DFT results

InCuBa2 (Fm-3m) was studied in PBEsol, where its lowest optical phonon frequency at Γ (imaginary shown as negative) equals 42.21 1/cm. BaB2PbO6 (R-3) (+3% equibiaxial strain in (10-10), other strain components zero) was studied in PBEsol, where its lowest optical phonon frequency at Γ (imaginary shown as negative) equals 68.83 1/cm, its average high-frequency dielectric constant equals 4.098 and its directionally averaged long-wavelength refractive index equals 2.024. InZrTe (I4/mmm) was studied in MACE-MPA-0 (machine-learned potential), where its lowest optical phonon frequency at Γ (imaginary shown as negative) equals 66.60 1/cm. Within PBEsol, Sc2HfInC (P4/mmm) (+0.5% uniaxial strain along [110]) is found to have a lowest optical phonon frequency at Γ (imaginary shown as negative) of 122.5 1/cm. SiGe2 (Pnnm) was studied in r²SCAN, where its lowest optical phonon frequency at Γ (imaginary shown as negative) equals 77.08 1/cm. Within MACE-MPA-0 (machine-learned potential), VFe4Pd (F-43m) (on the lattice of NbFe4Pd) is found to have a lowest optical phonon frequency at Γ (imaginary shown as negative) of 136.7 1/cm. monoclinic WMgO4 (-2% (001) biaxial strain) was studied in PBEsol, where its lowest optical phonon frequency at Γ (imaginary shown as negative) equals 99.20 1/cm. Within PBEsol, ordered MgScMo0.5W0.5O4 (C2/m) (remark: not the ground state) is found to have a lowest optical phonon frequency at Γ (imaginary shown as negative) of -364.4 1/cm. Within HSE06, LuPd2Sn (Fm-3m) is found to have a lowest optical phonon frequency at Γ (imaginary shown as negative) of 67.97 1/cm. tetragonal zircon VBiO4 (+1.5% (001) biaxial strain) was studied in HISS, where its lowest optical phonon frequency at Γ (imaginary shown as negative) equals -38.78 1/cm. ordered Cd0.25Zn0.75S0.5Se0.5 (Pm) was studied in PET-MAD-S 1.6 (machine-learned potential), where its lowest optical phonon frequency at Γ (imaginary shown as negative) equals 50.08 1/cm. Within optB88-vdW, ordered BBr0.5I2.5 (Pm) (under 8 GPa) is found to have a lowest optical phonon frequency at Γ (imaginary shown as negative) of 58.09 1/cm. Within PBEsol, GeSi3 (P-4m2) (at 6 GPa) is found to have a lowest optical phonon frequency at Γ (imaginary shown as negative) of 91.55 1/cm. CuCdBa2 (R3m) (in the Ba2AgCu lattice) was studied in r²SCAN, where its lowest optical phonon frequency at Γ (imaginary shown as negative) equals 42.61 1/cm. Within PBEsol, BaBi2ZrO6 (R-3) (at 3 GPa) is found to have a lowest optical phonon frequency at Γ (imaginary shown as negative) of 52.90 1/cm, an average high-frequency dielectric constant of 5.340, a directionally averaged long-wavelength refractive index of 2.311 and a n_e − n_o of -0.064. Within HSE06, ordered CdBeS0.5Se1.5 (P3m1) is found to have a lowest optical phonon frequency at Γ (imaginary shown as negative) of 29.91 1/cm. Hf2SiC (P63/mmc) (in the Hf2SiN lattice) was studied in PBEsol, where its lowest optical phonon frequency at Γ (imaginary shown as negative) equals 69.29 1/cm. Rh2Ba2Si (R-3m) was studied in SevenNet-0 (machine-learned potential), where its lowest optical phonon frequency at Γ (imaginary shown as negative) equals 37.12 1/cm. Within HSE06, GaInZn (P4/nmm) is found to have a lowest optical phonon frequency at Γ (imaginary shown as negative) of 45.63 1/cm. Within r2SCAN+D3(BJ)-ATM, AgLaOSe (P4/nmm) (uniaxial strain ε = +2% along [001]) is found to have a lowest optical phonon frequency at Γ (imaginary shown as negative) of 40.41 1/cm, an average high-frequency dielectric constant of 6.711 and a directionally averaged long-wavelength refractive index of 2.591. Ga3AgBa (I4mm) was studied in HSE06, where its lowest optical phonon frequency at Γ (imaginary shown as negative) equals 67.03 1/cm. Within rVV10, GaBr (C2/m) (in the GaCl lattice) is found to have a lowest optical phonon frequency at Γ (imaginary shown as negative) of 12.31 1/cm. Within HSE06, Ru2NbTi (P4/mmm) (applied [100]–[001] shear of +3.6%) is found to have a lowest optical phonon frequency at Γ (imaginary shown as negative) of 119.0 1/cm. Within rVV10, BiSb3P4Se4 (P1) is found to have a lowest optical phonon frequency at Γ (imaginary shown as negative) of 26.79 1/cm.